Computed values

[r²SCAN+U] delafossite CuAlO2 (space group R-3m, no. 166): density = 5.14 g/cm³; vs lab value: density 5.06 g/cm³ (delafossite)
[r2SCAN meta-GGA] pyrite-type CuS2: density = 4.38 g/cm³, energy above competing phases = 11 meV/atom, cohesive energy = 3.45 eV/atom, states at Fermi level = 0.48 per eV per atom; vs lab value: density 4.24 g/cm³ (pyrite type)
[r2SCAN meta-GGA] LiCo3CrS5 (space group R-3m): density = 3.84 g/cm³, energy above competing phases = 42 meV/atom, cohesive energy = 4.18 eV/atom
[r²SCAN+U] monoclinic NaFe(SeO4)2 (space group C2/m, no. 12): density = 3.78 g/cm³
[r2SCAN meta-GGA] tetragonal ScCu2Si2 (space group I4/mmm, no. 139): density = 5.23 g/cm³, energy above competing phases = -35 meV/atom, cohesive energy = 4.76 eV/atom, states at Fermi level = 0.20 per eV per atom
[r²SCAN+rVV10] orthorhombic ordered CaSe0.25S0.75 (space group Cmmm, no. 65): density = 2.95 g/cm³, energy above competing phases = 8 meV/atom, cohesive energy = 5.04 eV/atom
[r²SCAN+rVV10] trigonal MnNiSb2 (space group P-3m1, no. 164): density = 7.81 g/cm³, energy above competing phases = 64 meV/atom, cohesive energy = 3.71 eV/atom, states at Fermi level = 0.57 per eV per atom
[r2SCAN meta-GGA] orthorhombic YAgSe2 (space group P2_12_12_1, no. 19): density = 5.90 g/cm³, energy above competing phases = 10 meV/atom, cohesive energy = 4.44 eV/atom; vs lab value: density 5.79 g/cm³ (orthorhombic, AgErSe2 type, X-ray density)
[r²SCAN+rVV10] tetragonal Sc2Ni2Sn (space group P4/mbm, no. 127): density = 6.50 g/cm³, energy above competing phases = 9 meV/atom, cohesive energy = 4.95 eV/atom, states at Fermi level = 0.69 per eV per atom
[r2SCAN meta-GGA] monoclinic RuOsAs4 (space group P2/m, no. 10): density = 9.64 g/cm³, energy above competing phases = -2 meV/atom, cohesive energy = 4.68 eV/atom
[r2SCAN meta-GGA] tetragonal Sc2GaSe2F5 (space group I-4m2, no. 119): density = 3.51 g/cm³, energy above competing phases = 44 meV/atom, cohesive energy = 5.17 eV/atom
[r2SCAN meta-GGA] trigonal Na3ZrN2 (space group P-3m1, no. 164): density = 2.63 g/cm³, energy above competing phases = 122 meV/atom, cohesive energy = 3.78 eV/atom, states at Fermi level = 0.36 per eV per atom